Cu4ZnGa3 [R-3m] by r2SCAN -> volume of the unit cell (hexagonal axes, 24 atoms) 313.2 Å³
Sc3VCo4 [R-3m] by SevenNet-0 (machine-learned potential) -> volume of the unit cell (hexagonal axes, 24 atoms) 346.2 Å³
Y2Ti2Si2O11 [P21/c] by r2SCAN -> volume of the unit cell 799.0 Å³, number of atoms in the cell 68
ZrNi2Cd3 [P6/mmm] by r2SCAN -> volume of the unit cell 106.1 Å³, number of atoms in the cell 6, volume per atom 17.69 Å³
BaCaTi2O6 [P4/mmm] by SevenNet-0 (machine-learned potential) -> volume of the unit cell 124.4 Å³, number of formula units Z 1, volume per atom 12.44 Å³
RbK2I3 [P-3m1] by r2SCAN -> volume of the unit cell 279.3 Å³, number of formula units Z 1
copper aluminum disulfide (CuAlS2) [R-3m] by HSE06 -> volume of the unit cell (hexagonal axes, Z = 3) 223.7 Å³
MgRh2In [Fm-3m] by r2SCAN -> volume of the unit cell (16 atoms) 249.1 Å³
CoFeF6 [P21/c] by r2SCAN -> volume of the unit cell 198.2 Å³, number of formula units Z 2
Ba3In2Bi4 [C2/m] by MACE-MPA-0 (machine-learned potential) -> volume of the unit cell (18 atoms) 702.0 Å³, volume per atom 39.00 Å³
YTaO4 [P-4m2] by LDA -> volume of the unit cell (Z = 1) 65.61 Å³
manganese aluminate (MnAl2O4) [Pnma] by r2SCAN+U -> volume of the unit cell 294.6 Å³, number of formula units Z 4, volume per atom 10.52 Å³
CaPuF6 [R-3m] by r2SCAN+U -> volume of the unit cell (hexagonal axes, 24 atoms) 515.5 Å³, volume per atom 21.48 Å³
BiSbTe2I2 [Pm] by vdW-DF3-opt2 -> volume of the unit cell (6 atoms) 221.9 Å³
Ba2CaCuGa2F14 [C2/c] by r2SCAN -> volume of the unit cell 1076 Å³, number of formula units Z 4
germanium diiodide (GeI2) [R-3m] by LDA -> volume of the unit cell (hexagonal axes) 305.0 Å³, number of atoms in the cell 9, volume per atom 33.89 Å³
CaLaAsS [R3m] by r2SCAN -> volume of the unit cell (hexagonal axes, 12 atoms) 323.0 Å³
MgCo4O8 [R3m] by PBEsol -> volume of the unit cell (hexagonal axes) 387.6 Å³, number of formula units Z 3
Pt7Sb [Fm-3m] by PET-OMat-S (machine-learned potential) -> volume of the unit cell 519.7 Å³, number of formula units Z 4
Heusler Pd2MnSb [Fm-3m] by r2SCAN -> volume of the unit cell (Z = 4) 267.0 Å³
LiIrAl2 [Fm-3m] by PET-OMat-S (machine-learned potential) -> volume of the unit cell 220.0 Å³, number of formula units Z 4
YCu2Bi2Te2O4 [I4/mmm] by rev-vdW-DF2 -> volume of the unit cell (Z = 2) 403.2 Å³
MgGePb2N4 [Aem2] by PET-OMat-S (machine-learned potential) -> volume of the unit cell 503.2 Å³, number of formula units Z 4
Sr2Pd15Au2 [R-3m] by r2SCAN -> volume of the unit cell (hexagonal axes) 994.6 Å³, number of atoms in the cell 57, volume per atom 17.45 Å³
zinc-blende MgSe [F-43m] by PBE+D4 -> volume of the unit cell 213.2 Å³, number of atoms in the cell 8
TaGaF3 [Pm-3m] by r2SCAN -> volume of the unit cell 74.76 Å³, number of atoms in the cell 5, volume per atom 14.95 Å³
TaNbMn2Ni4 [P4/mmm] by PBEsol -> volume of the unit cell 97.63 Å³, number of formula units Z 1, volume per atom 12.20 Å³
InReN2 [Imma] by r2SCAN -> volume of the unit cell (16 atoms) 310.4 Å³
K4HCl3 [Pm-3m] by PBEsol -> volume of the unit cell 231.6 Å³, number of formula units Z 1, volume per atom 28.95 Å³
LiZn14Pd4AlO20 [P-42m] by r2SCAN -> volume of the unit cell (Z = 1) 471.6 Å³
Y3Zn2Si4 [C2/m] by r2SCAN -> volume of the unit cell (Z = 2) 344.7 Å³
KMgBi [P4/nmm] by r2SCAN -> volume of the unit cell 201.9 Å³, number of atoms in the cell 6, volume per atom 33.65 Å³